Calculated properties

crystal & space group & case & theory & result \\
\hline
Sc₃InS(101) surface & Pnma & outermost layer 2 Sc, subsurface S & r2SCAN meta-GGA & tensile surface stress averaged over directions 0.8 N/m \\
V₃WFe₂ & P4/mmm & - & r2SCAN meta-GGA & states at the Fermi level 0.71 per eV per atom \\
BaZn₂Sn₂ & P4/nmm & neutral Sn vacancy, 2b site (0.75, 0.25, 0.5), under Sn-rich conditions & r2SCAN meta-GGA & formation energy 0.85 eV \\
Y₃V₂N₆ & I4/mmm & - & r2SCAN meta-GGA & mean Bader basin volume (Y) 12.8 Å³; mean Bader basin volume (V) 7.5 Å³; mean Bader basin volume (N) 13.5 Å³ \\
LaVFe₁₁ & Imm2 & - & r2SCAN meta-GGA & magnetic moment 1.94 μB per atom \\
LiPu₂Cl₈ & C2/m & - & r2SCAN+rVV10 & spin polarisation of current 100 % \\
Rb₂PdF₃Cl & Amm2 & - & GGA-PBEsol & volume 22.2 Å³ per atom \\
L10 FeNi(101) surface & P4/mmm & outermost layer FeNi, subsurface FeNi & r2SCAN meta-GGA & outer atoms move out from slab middle (Fe) 0.01 Å; outer atoms move out from slab middle (Ni) -0.06 Å \\
BaHfS₃ & Pnma & free holes & r2SCAN+SOC & highest power factor over relaxation time (300 K) 19 ×10¹⁰ W/(m K² s); highest power factor over relaxation time (600 K) 41 ×10¹⁰ W/(m K² s); highest power factor over relaxation time (900 K) 52 ×10¹⁰ W/(m K² s) \\
SnGe2O6 & Ima2 & - & MS0 & electron effective mass 0.33 electron masses \\
HfZr5N8 & R-3m & (11-23) surface & r2SCAN meta-GGA & surface energy 1.85 J/m² \\
Au(110) on a ZnWO₄(010) substrate, lattice match 4 & - & - & r2SCAN+rVV10 & shortest distance across 2.44 Å; interface dipole 0.212 eV \\